Calculated properties

Task: estimate the r²SCAN result for the Sb 3d photoelectron line of Sb8Se3S9 (space group P-1, No. 2) (reference: antimony, in space group 166).
Answer: binding energy below the valence band edge 528.56 eV, core-level binding energy shift 0.36 eV, initial-state term of the binding energy shift ΔEB -0.34 eV and BE shift due to core-hole screening 0.70 eV

Q: What does HSE give for the Se 3d5/2 core level of 1T-SnSe2 (space group P-3m1)?
A: The binding energy below the valence band edge is 52.07 eV.

Q: What does HSE give for the Cu 2p3/2 core level of stannite Cu2CdSnS4 (space group I-42m)?
A: The binding energy below the valence band edge is 929.42 eV.